* Cd1 Mg3 O4 (space group Cmmm): r2SCAN bulk over shear modulus 1.62, longitudinal sound speed 7.62 km/s, transverse sound speed 4.43 km/s, mean sound speed 4.92 km/s, Debye temperature 672 K, minimum lattice thermal conductivity 1.9 W/(m K)
* F1 Na1 Ni1 O4 S1 (space group C2/c): r2SCAN+U bulk over shear modulus 2.12, longitudinal sound speed 5.83 km/s, transverse sound speed 3.14 km/s, mean sound speed 3.50 km/s, Debye temperature 464 K, minimum lattice thermal conductivity 1.3 W/(m K)
* Nd2 O2 S1 (space group P$\bar{3}$m1): r2SCAN bulk over shear modulus 1.92, longitudinal sound speed 5.58 km/s, transverse sound speed 3.10 km/s, mean sound speed 3.45 km/s, Debye temperature 387 K, minimum lattice thermal conductivity 0.93 W/(m K)
* C4H3AgN2O (space group P21/c): r2SCAN+rVV10 bulk over shear modulus 2.49, longitudinal sound speed 4.10 km/s, transverse sound speed 2.10 km/s, mean sound speed 2.35 km/s, Debye temperature 327 K, minimum lattice thermal conductivity 1.0 W/(m K)
* Au1 Nb2 Ta3 (space group P4/mmm): r2SCAN (remark: metallic, and in good metals electrons carry most of the heat) bulk over shear modulus 3.69, longitudinal sound speed 4.33 km/s, transverse sound speed 1.93 km/s, mean sound speed 2.18 km/s, Debye temperature 248 K, minimum lattice thermal conductivity 0.67 W/(m K)
* Mg4NiSn (space group Immm): r2SCAN (remark: metallic, and in good metals electrons carry most of the heat) bulk over shear modulus 3.01, longitudinal sound speed 4.39 km/s, transverse sound speed 2.11 km/s, mean sound speed 2.37 km/s, Debye temperature 258 K, minimum lattice thermal conductivity 0.64 W/(m K)
* Mg1 Mn1 Zn6 (space group Pmm2): r2SCAN (remark: metallic, and in good metals electrons carry most of the heat) bulk over shear modulus 2.16, longitudinal sound speed 4.43 km/s, transverse sound speed 2.37 km/s, mean sound speed 2.65 km/s, Debye temperature 321 K, minimum lattice thermal conductivity 0.85 W/(m K)
* As1 Au2 Sb1 Sr2 (space group P$\bar{6}$m2): r2SCAN+rVV10 (remark: metallic, and in good metals electrons carry most of the heat) bulk over shear modulus 1.81, longitudinal sound speed 3.62 km/s, transverse sound speed 2.04 km/s, mean sound speed 2.27 km/s, Debye temperature 228 K, minimum lattice thermal conductivity 0.49 W/(m K)
* C$_{9}$H$_{18}$N$_{4}$O$_{6}$ (space group P1): r2SCAN+rVV10 bulk over shear modulus 2.34, longitudinal sound speed 4.73 km/s, transverse sound speed 2.47 km/s, mean sound speed 2.76 km/s, Debye temperature 406 K, minimum lattice thermal conductivity 1.3 W/(m K)
* CsC2N5 (space group C2/c): r2SCAN bulk over shear modulus 2.33, longitudinal sound speed 2.92 km/s, transverse sound speed 1.53 km/s, mean sound speed 1.71 km/s, Debye temperature 196 K, minimum lattice thermal conductivity 0.50 W/(m K)
* Cu3 Ti2 (space group P4/nmm): r2SCAN (remark: metallic, and in good metals electrons carry most of the heat) bulk over shear modulus 2.29, longitudinal sound speed 5.82 km/s, transverse sound speed 3.06 km/s, mean sound speed 3.42 km/s, Debye temperature 427 K, minimum lattice thermal conductivity 1.2 W/(m K)
* Mo3Cr3C (space group Fd-3m): r2SCAN (remark: metallic, and in good metals electrons carry most of the heat) bulk over shear modulus 1.77, longitudinal sound speed 6.67 km/s, transverse sound speed 3.79 km/s, mean sound speed 4.21 km/s, Debye temperature 538 K, minimum lattice thermal conductivity 1.5 W/(m K)
* Ca5 Sr3 Te8 (space group R$\bar{3}$m): r2SCAN+rVV10 bulk over shear modulus 1.55, longitudinal sound speed 4.03 km/s, transverse sound speed 2.37 km/s, mean sound speed 2.63 km/s, Debye temperature 242 K, minimum lattice thermal conductivity 0.47 W/(m K)
* Ni3 Rh3 Zr2 (space group Pmmm): r2SCAN (remark: metallic, and in good metals electrons carry most of the heat) bulk over shear modulus 2.00, longitudinal sound speed 5.86 km/s, transverse sound speed 3.21 km/s, mean sound speed 3.57 km/s, Debye temperature 440 K, minimum lattice thermal conductivity 1.2 W/(m K)
* Mg2HgS3 (space group Fdd2): r2SCAN bulk over shear modulus 3.14, longitudinal sound speed 4.57 km/s, transverse sound speed 2.16 km/s, mean sound speed 2.43 km/s, Debye temperature 252 K, minimum lattice thermal conductivity 0.60 W/(m K)
* H1 Li1 Nd2 O3 (space group Immm): r2SCAN bulk over shear modulus 1.54, longitudinal sound speed 6.23 km/s, transverse sound speed 3.68 km/s, mean sound speed 4.07 km/s, Debye temperature 535 K, minimum lattice thermal conductivity 1.5 W/(m K)
* Ca2Mn2C2N (space group C2/m): r2SCAN (remark: metallic, and in good metals electrons carry most of the heat) bulk over shear modulus 1.81, longitudinal sound speed 6.64 km/s, transverse sound speed 3.74 km/s, mean sound speed 4.17 km/s, Debye temperature 528 K, minimum lattice thermal conductivity 1.4 W/(m K)
* Fe6RhIr (space group P4/mmm): r2SCAN (remark: metallic, and in good metals electrons carry most of the heat) bulk over shear modulus 2.33, longitudinal sound speed 5.68 km/s, transverse sound speed 2.97 km/s, mean sound speed 3.32 km/s, Debye temperature 425 K, minimum lattice thermal conductivity 1.2 W/(m K)
* Mn3OF8 (space group Cc): r2SCAN+U bulk over shear modulus 1.07, longitudinal sound speed 4.78 km/s, transverse sound speed 3.09 km/s, mean sound speed 3.39 km/s, Debye temperature 443 K, minimum lattice thermal conductivity 1.2 W/(m K)
* Co1 Nb1 Te2 (space group P2$_{1}$/c): r2SCAN+rVV10 bulk over shear modulus 2.23, longitudinal sound speed 3.02 km/s, transverse sound speed 1.60 km/s, mean sound speed 1.79 km/s, Debye temperature 188 K, minimum lattice thermal conductivity 0.43 W/(m K)
* Hf1 Ir6 Nb1 (space group P4/mmm): r2SCAN (remark: metallic, and in good metals electrons carry most of the heat) bulk over shear modulus 1.61, longitudinal sound speed 5.46 km/s, transverse sound speed 3.18 km/s, mean sound speed 3.53 km/s, Debye temperature 426 K, minimum lattice thermal conductivity 1.1 W/(m K)
* Y2Ni4IrGe3 (space group P-4m2): r2SCAN (remark: metallic, and in good metals electrons carry most of the heat) bulk over shear modulus 3.45, longitudinal sound speed 4.85 km/s, transverse sound speed 2.22 km/s, mean sound speed 2.50 km/s, Debye temperature 297 K, minimum lattice thermal conductivity 0.82 W/(m K)
* Ca3 La1 Pt4 (space group P4/mmm): r2SCAN (remark: metallic, and in good metals electrons carry most of the heat) bulk over shear modulus 2.62, longitudinal sound speed 3.51 km/s, transverse sound speed 1.77 km/s, mean sound speed 1.98 km/s, Debye temperature 211 K, minimum lattice thermal conductivity 0.50 W/(m K)
* FePtAu2 (space group P4mm): r2SCAN (remark: metallic, and in good metals electrons carry most of the heat) bulk over shear modulus 4.41, longitudinal sound speed 3.65 km/s, transverse sound speed 1.52 km/s, mean sound speed 1.72 km/s, Debye temperature 205 K, minimum lattice thermal conductivity 0.59 W/(m K)
* B4 Ir4 Nd1 (space group P4$_{2}$/n): r2SCAN (remark: metallic, and in good metals electrons carry most of the heat) bulk over shear modulus 2.84, longitudinal sound speed 5.16 km/s, transverse sound speed 2.53 km/s, mean sound speed 2.84 km/s, Debye temperature 360 K, minimum lattice thermal conductivity 1.0 W/(m K)
* CeDyS3 (space group Pnma): r2SCAN bulk over shear modulus 2.01, longitudinal sound speed 4.75 km/s, transverse sound speed 2.60 km/s, mean sound speed 2.90 km/s, Debye temperature 304 K, minimum lattice thermal conductivity 0.69 W/(m K)
* As2 O7 Ti1 (space group C2/c): r2SCAN bulk over shear modulus 1.65, longitudinal sound speed 6.39 km/s, transverse sound speed 3.70 km/s, mean sound speed 4.10 km/s, Debye temperature 525 K, minimum lattice thermal conductivity 1.4 W/(m K)
* Sr2InGe (space group Amm2): r2SCAN (remark: metallic, and in good metals electrons carry most of the heat) bulk over shear modulus 1.32, longitudinal sound speed 3.96 km/s, transverse sound speed 2.43 km/s, mean sound speed 2.68 km/s, Debye temperature 250 K, minimum lattice thermal conductivity 0.48 W/(m K)
* Sc3Mg2Zn2 (space group C2/m): r2SCAN (remark: metallic, and in good metals electrons carry most of the heat) bulk over shear modulus 1.64, longitudinal sound speed 5.51 km/s, transverse sound speed 3.19 km/s, mean sound speed 3.54 km/s, Debye temperature 386 K, minimum lattice thermal conductivity 0.89 W/(m K)
* Al1 In4 S6 (space group Cc): r2SCAN+rVV10 (remark: metallic, and in good metals electrons carry most of the heat) bulk over shear modulus 2.66, longitudinal sound speed 3.59 km/s, transverse sound speed 1.80 km/s, mean sound speed 2.01 km/s, Debye temperature 204 K, minimum lattice thermal conductivity 0.46 W/(m K)
* Ca1 Ni5 Zn7 (space group Imm2): r2SCAN (remark: metallic, and in good metals electrons carry most of the heat) bulk over shear modulus 2.29, longitudinal sound speed 5.07 km/s, transverse sound speed 2.66 km/s, mean sound speed 2.98 km/s, Debye temperature 372 K, minimum lattice thermal conductivity 1.0 W/(m K)
* Ge1 Mg2 Ru2 Sn1 (space group P4mm): r2SCAN (remark: metallic, and in good metals electrons carry most of the heat) bulk over shear modulus 1.99, longitudinal sound speed 4.68 km/s, transverse sound speed 2.57 km/s, mean sound speed 2.86 km/s, Debye temperature 321 K, minimum lattice thermal conductivity 0.78 W/(m K)